{"compound": "Ag1 Y3 Zn2", "space_group": "P4/mmm", "method": "MACE-MPA-0 (machine-learned potential)", "wavenumber of the lowest-lying optical phonon at the Brillouin zone centre (negative if imaginary) [cm⁻¹]": 67.21}